{"formula": "La5B3O13", "sg": "P63/m", "xc": "DFT (r2SCAN)", "magnetisation [T]": 0.087, "spin polarisation at Fermi level [%]": -100}
{"formula": "ZnMnCr2O6", "sg": "R3", "xc": "r²SCAN+U", "magnetisation [T]": 1.07}